KFeCr2O8 in No. 147 | r2SCAN+U | formation energy: -1.80 eV per atom
K2SrCu(NO2)6 in Fmmm | DFT (r2SCAN) | elastic constant (C11): 76.7 GPa | elastic constant (C12): 22.3 GPa | elastic constant (C13): 14.5 GPa | elastic constant (C22): 74.5 GPa | elastic constant (C23): 14.1 GPa | elastic constant (C33): 62.9 GPa
Sc3C2 in R-3m, at 5 GPa | MACE-MPA-0 (machine-learned potential) | volume: 15.5 Å³ per atom
Li2SiTeO6 in R3 | DFT (LDA) (remark: doubtful: it includes the strain energy of another functional's geometry) | formation energy: -2.27 eV per atom
Sr2BiCl in No. 166 | DFT (PBEsol) | lowest optical phonon at the zone centre (negative if imaginary): 64.49 cm⁻¹
cubic ZrIr3(111) on cubic cobalt disilicide (111) | r2SCAN+rVV10 | work of separation: 4.34 J/m² | shortest distance across: 2.26 Å | contact potential: -0.516 eV
RuPd3As2 in Ibam | DFT (r2SCAN) | states at the Fermi level: 0.13 per eV per atom
RbNa2SbO4 in No. 121, (001) biaxial strain, ε = +1% | hybrid DFT (HSE06) | computed band gap: 4.45 eV
Y2V2O7 in No. 119 | DFT (PBEsol) | magnetic moment: 0.18 μB per atom
C2H6MgO6 in No. 61 | r2SCAN+rVV10 | electron mass (along a): 3.4 m_e | electron mass (along b): 4.2 m_e | electron mass (along c): 7.8 m_e
HfMn2Ni9 in No. 123 | DFT (r2SCAN) | formation energy: -0.27 eV per atom
WNi3Zn2 in P4/mmm | optB88-vdW | density of states within about 0.4 eV of the Fermi level: 0.552 states/eV per atom